{"compound": "HgCd7Te8", "space_group": "F-43m", "method": "r2SCAN+rVV10 with HSE06 band edges", "Fermi-level limit for hole doping measured upward from the top of the valence band [eV]": -0.11, "n-type pinning energy below the conduction band minimum [eV]": -0.09}
{"compound": "tetragonal tetrapotassium decachloro-μ-oxodiruthenate", "space_group": "I4/mmm", "method": "r2SCAN+rVV10 with HSE06 band edges", "remark": "only lower bounds", "Fermi-level limit for hole doping measured upward from the top of the valence band [eV]": 0.70, "n-type pinning energy below the conduction band minimum [eV]": -0.68}
{"compound": "monoclinic Ge1 O4 Pd1", "space_group": "C2/m", "method": "r2SCAN+rVV10 with HSE06 band edges", "remark": "only lower bounds", "Fermi-level limit for hole doping measured upward from the top of the valence band [eV]": 0.89, "n-type pinning energy below the conduction band minimum [eV]": -0.72}
{"compound": "beta-Ca3Al2N4", "method": "r2SCAN with HSE06 band edges", "Fermi-level limit for hole doping measured upward from the top of the valence band [eV]": 0.30, "n-type pinning energy below the conduction band minimum [eV]": 0.70}
{"compound": "CuAu-ordered Ga2AsP", "method": "r2SCAN with HSE06 band edges", "Fermi-level limit for hole doping measured upward from the top of the valence band [eV]": -0.76, "n-type pinning energy below the conduction band minimum [eV]": -0.10}